First-principles data

Task: estimate the r²SCAN+rVV10 result for LiI$_2$Br in P1.
Answer: cohesive energy 2.32 eV/atom, density 4.35 g/cm³ and formation energy with spin-orbit coupling -0.814 eV/atom

Q: What does r²SCAN with HSE06 band edges give for Li substituting for Ca in CaAl$_2$O$_4$ in P2$_1$/m (remark: further charges may be stable)?
A: The unpaired electrons (charge 0) is 1 and the unpaired electrons (charge -1) is 0.00.

Task: estimate the r²SCAN with HSE06 band edges result for a Cr interstitial in MgO.
Answer: zero phonon line (electron capture at charge +3) 3.47 eV, relaxation energy (electron capture at charge +3) 1.83 eV, emission peak if radiative (electron capture at charge +3) 1.64 eV and emission width at 300 K (electron capture at charge +3) 0.90 eV

Q: What does r²SCAN+rVV10 give for Ru$_4$IrNi$_2$ in P3m1?
A: The density of states within about 0.4 eV of the Fermi level is 1.072 states/eV per atom.

Task: estimate the DFT-HSE06 result for VCr in Cmmm.
Answer: calculated band gap 0.0 eV

Task: estimate the DFT-r2SCAN result for Sc$_4$PdZn$_2$Ga in R$\bar{3}$m.
Answer: states at the Fermi level 0.57 per eV per atom

Task: estimate the DFT-r2SCAN result for BaSr$_2$Al$_9$ in R$\bar{3}$m.
Answer: interband ε2 (0.5 eV) 100, interband ε2 (0.75 eV) 81, interband ε2 (1 eV) 50, interband ε2 (1.25 eV) 40, interband ε2 (1.5 eV) 32 and interband ε2 (2 eV) 25

Task: estimate the r²SCAN+rVV10 shifted to the HSE06 gap result for Cs2PdI6 in No. 139.
Answer: refractive index at long wavelengths 2.89, electronic permittivity 8.38, birefringence at long wavelengths 1.179, birefringence at 589 nm 1.352, onset of direct absorption at 1 per μm 1.35 eV and calculated onset above band gap 0.38 eV

Task: estimate the DFT-PBEsol result for hexagonal MnCoGe in P63/mmc (+2.4% biaxial strain in the (10-10) plane).
Answer: lowest optical phonon at the zone centre (negative if imaginary) 101.5 cm⁻¹

Task: estimate the G0W0+BSE result for Ba$_3$SrNb$_2$O$_9$ in P$\bar{3}$m1 (+3% uniaxial strain parallel to [11$\bar{2}$0]).
Answer: binding energy of the lowest direct exciton 0.701 eV, energy of the lowest bright exciton 4.418 eV and refractive index at 589 nm with excitons 2.142

Q: What does DFT-r2SCAN give for Nb4NiAs in P4/mcc?
A: The reflectance (450 nm) is 55 %, the reflectance (550 nm) is 59 %, the reflectance (633 nm) is 60 % and the reflectance (650 nm) is 61 %.

Q: What does r²SCAN with HSE06 band edges give for In on Sn's site in rutile SnO2 in P42/mnm (remark: further charges may be stable)?
A: The zero phonon line (electron capture at charge 0) is 1.99 eV, the relaxation energy (electron capture at charge 0) is 1.03 eV, the mean phonon energy (electron capture at charge 0) is 50 meV, the lower bound on the Huang Rhys factor (electron capture at charge 0) is 20.6, the classical barrier to nonradiative capture (electron capture at charge 0) is 0.23 eV and the emission peak if radiative (electron capture at charge 0) is 0.97 eV.

Q: What does DFT-r2SCAN give for NiAl2 in I4/mmm?
A: The field gradient Vzz (Ni) is -3.40 ×10²¹ V/m², the field gradient's asymmetry (Ni) is 0.00, the quadrupole coupling size (Ni) is 13.3 MHz and the highest NQR line (Ni) is 6.66 MHz.

Task: estimate the DFT-r2SCAN result for Gd$_3$TiO in P$\bar{4}$m2 (remark: doubtful).
Answer: formation energy -1.1 eV per atom

Task: estimate the r²SCAN+rVV10 result for BPSe$_4$ in P222.
Answer: nearest neighbours (B–Se) 2.07 Å and nearest neighbours (P–Se) 2.22 Å

Q: What does r²SCAN+U+rVV10 give for Pb$_2$NiCl$_6$ in P2$_1$/c?
A: The net magnetic moment is 0.0 μB per atom.